DFT results

| Compound | Symmetry | Case | Method | Remark | Result |
|---|---|---|---|---|---|
| Rb2Nb6VCl18 | R-3 | - | r2SCAN+U | - | rms atomic displacement of rubidium per Cartesian direction at 298 K 0.165 Å; rms atomic displacement of niobium per Cartesian direction at 298 K 0.085 Å; rms atomic displacement of vanadium per Cartesian direction at 298 K 0.095 Å; rms atomic displacement of chlorine per Cartesian direction at 298 K 0.113 Å |
| MgLa2SiO6 | I4/m | +1.2% biaxial strain in the (001) plane | GGA-PBEsol | - | softest optical mode frequency at q = 0 (negative if unstable) -70.25 cm-1; mean electronic dielectric constant ε_∞ 4.750; isotropically averaged refractive index n(λ → ∞) 2.179; birefringence (n_e − n_o) 0.033 |
| Y2Au3Si | Pmm2 | - | vdW-DF-C09 | - | DOS within ~0.2 eV of E_F 0.458 states/eV per atom |
| K3CeSc3Se8 | R-3m | - | r2SCAN+rVV10 | - | enthalpy of formation -1.87 eV atom⁻¹ |
| ordered CdSn0.5Ge0.5P2 | I-4 | (110) slab, atoms: as cut | r2SCAN+rVV10 | - | surface ionization potential (semilocal DFT) 5.23 eV; surface χ (semilocal DFT) 4.17 eV |
| Ba3Bi2O6 | I4/mmm | - | r2SCAN + spin-orbit coupling | The undoped crystal's own electrons and holes change the coefficient by 10 μV/K or more up to 10¹⁸ per cm³ at 600 K and up to 10¹⁹ at 900 K, and the second set's often at heavier doping and lower temperature too. Those values hang on the gap, and on giving electrons and holes the same relaxation time. r2SCAN usually makes a gap too narrow. HSE06 gives these bands a gap of 1.00 eV | Seebeck coefficient α at 600 K without doping 231 μV/K; Seebeck coefficient α at 900 K without doping 167 μV/K |
| LaBO3 | P-1 | - | r²SCAN | - | elastic stiffness constant C45 7.5 GPa; elastic stiffness constant C46 -0.7 GPa; elastic stiffness constant C56 -14.2 GPa |
| In2GaTeSe2 | Cm | - | N12 | - | direction-averaged hole mass m_h (harmonic mean) 0.203 m₀ |
| HfTe2Cl2 | C2/m | (001) slab, 12.9-Å-thick slab | MS-PBEl | doubtful: it includes the strain energy of another functional's geometry | surface energy γ -0.09 J/m² |
| HfOS | P213 | - | HSE | - | calculated direct gap E_g^dir 4.78 eV; calculated electronic band gap E_g with SOC included 3.89 eV; calculated SOC-corrected minimum direct gap 4.70 eV |
| TiAlMo12 | P2/m | at 6 gigapascals | r²SCAN | - | average volume per atom 15.2 Å³/atom |
| C10H16Cl4N6Pd | P-1 | - | r2SCAN+rVV10 | - | ΔE_hull 160 meV per atom; cohesive energy per atom 4.43 eV atom⁻¹; ρ_calc 1.98 g/cm^3 |
| Sc2S | P4/nmm | +1.5% biaxial strain in the (100) plane, other dimensions held | optB88-vdW | - | DOS within ~0.2 eV of E_F 0.847 states/eV per atom |
| Ti3VN4 | Pm-3m | double counting: fixed, bands: pbesol, kelvin: 600 | PBEsol+DMFT at 600 K with a fixed double counting, paramagnetic | - | E_g (DMFT, paramagnetic) 0.0 eV; DMFT quasiparticle mass enhancement m*/m_b 1.95; Sommerfeld parameter γ per f.u. in dynamical mean-field theory (DMFT) 20.7 mJ/(mol K²); maximum persistent local moment μ_loc (one Cartesian component, paramagnetic DMFT) 1.11 μ_B; largest equal-time local moment along one axis in DMFT 2.00 μ_B |
| La2Ir3PdSi4 | P-4m2 | - | SevenNet-0 (machine-learned potential) | without LO-TO splitting | highest-frequency Γ mode without LO–TO splitting 332 cm-1 |
| Ba3Cr2S6 | R-3c | at 300 K | r²SCAN | - | κ_ph 2.2 W/m-K; phonon thermal conductivity of the isotopically pure crystal 2.2 W/m-K; lattice thermal conductivity κ_L for 100 nm grains 1.6 W/m-K; lattice contribution to the thermal diffusivity 1.3 mm²/s; isochoric heat capacity Cv 1.61 MJ/(m³ K); mode-heat-capacity-weighted average anharmonic linewidth as a percentage of frequency 2.2 |
| Ag3Zn2In2 | P-1 | - | r²SCAN | - | imaginary part of the interband dielectric function at 3 eV 8.4; imaginary part of the interband dielectric function at 5 eV 2.2 |
| TlLaBr4 | C2/c | - | r2SCAN+rVV10 shifted to the HSE06 gap | - | energy at which direct absorption first reaches 1 per micrometre 4.74 eV; calculated absorption onset relative to the band gap 0.08 eV; energy at which direct absorption first reaches 10 per micrometre 5.39 eV; direct-transition absorption coefficient α(589 nm) 0.00 per μm; ideal PCE at 0.5 μm absorber thickness (direct transitions only) 0.0 % |
| Sc6CSe5 | C2/m | - | r²SCAN | - | bare conduction-electron plasma energy E_p 3.04 eV; lowest principal unscreened plasma frequency 2.96 eV; lowest bulk plasmon energy 18.38 eV; solar-weighted absorptance of an optically thick sample 64 %; VLT (10 nm film) 70 %; energy width ΔE of the hyperbolic window 0.00 eV |
| amorphous Si0.92H0.08 (2.414 g/cm3) | - | - | r2SCAN+rVV10 | a learned potential made the glass; this method failed its lab check; its conductivities tend to be low | Allen–Feldman thermal conductivity κ_AF at T = 100 K 0.446 W/m-K; Allen–Feldman thermal conductivity κ_AF at T = 150 K 0.583 W/m-K; Allen–Feldman thermal conductivity κ_AF at T = 200 K 0.663 W/m-K; Allen–Feldman thermal conductivity κ_AF at T = 250 K 0.710 W/m-K; Allen–Feldman thermal conductivity κ_AF at T = 400 K 0.774 W/m-K; Allen–Feldman thermal conductivity κ_AF at T = 500 K 0.790 W/m-K |
| Y2Al | P63/mmc | - | r²SCAN | - | imaginary part of the interband dielectric function at 3 eV 13; imaginary part of the interband dielectric function at 5 eV 5.5 |
| Ca5Mg4 | C2/m | - | r²SCAN | - | plasma energy 4.02 eV; square root of the mean-square Fermi velocity 4.92 ×10⁵ m/s; resistivity–mean free path product (ρλ) 16.5 ×10⁻¹⁶ Ω m²; minimum plasma frequency 3.68 eV; ω_p,max 4.46 eV; ρλ product along the best axis 13.4 ×10⁻¹⁶ Ω m² |
| PdP3 | Im-3 | - | r²SCAN | - | Pd 4d orbital occupancy per atom 9.0; mean energy of the filled palladium 4d states measured from the Fermi level -4.53 eV; P 3p orbital occupancy per atom 3.4; mean energy of the filled phosphorus 3p states measured from the Fermi level -4.80 eV |
| spinel ZnIn2O4 | Fd-3m | electrons | HSE06 + spin-orbit coupling | - | S (600 K, doping 1e+18 cm⁻³) -399 μV/K; S (600 K, doping 1e+19 cm⁻³) -209 μV/K; S (600 K, doping 1e+20 cm⁻³) -68 μV/K |
| Zn26ZrSe27 | F-43m | - | r2SCAN+rVV10 | - | ρ_calc 5.29 g/cm^3; signed distance to the hull of all other phases (positive above) 50 meV per atom; cohesive energy per atom 3.07 eV atom⁻¹ |
| LiSr2(CN2)Br3 | Fd-3m | Li on the Sr site (Li(Sr)), Δμ at the growth limit of lowest defect ΔH_f | r2SCAN with HSE06 band edges | further charges may be stable | formation energy with the Fermi level at midgap 1.21 eV |
| BaZnGa3 | I4mm | - | r²SCAN | - | bulk modulus 53 GPa |
| CaB2Se4 | I4/m | - | rVV10 | - | direction-averaged hole mass m_h (harmonic mean) 0.783 m₀ |
| YMg2ZrAu4 | P4/mmm | - | r²SCAN | - | elastic stiffness constant C11 162 GPa; elastic stiffness constant C12 69.0 GPa; elastic stiffness constant C13 88.9 GPa; elastic stiffness constant C33 141 GPa; elastic stiffness constant C44 27.1 GPa; elastic stiffness constant C66 21.1 GPa |
| AgSbTe2 | Amm2 | lattice fixed to that of AuSbTe2 | r²SCAN | - | DOS within ~0.2 eV of E_F 0.399 states/eV per atom; average band velocity magnitude at E_F 6.040 10⁵ m/s |
| BaCu3InS4 | Ama2 | (100) surface, ending in half a plane of Ba over S | r²SCAN | - | surface relaxation Δz of the outer Ba atoms (relative to the slab center, outward positive) -0.39 Å |
| Ag5ZnIn | P4/mmm | - | r²SCAN | - | elastic stiffness constant C11 104 GPa; elastic stiffness constant C12 72.8 GPa; elastic stiffness constant C13 80.3 GPa; elastic stiffness constant C33 107 GPa; elastic stiffness constant C44 30.9 GPa; elastic stiffness constant C66 10.0 GPa |